r2SCAN meta-GGA gives ScMn2B4 [Immm] a crystal density of 5.12 g/cc, an energy relative to the most stable decomposition products of 64 meV atom⁻¹, a cohesion energy of 5.63 eV atom⁻¹ and a total density of states (TDOS) at EF of 0.28 per eV per atom.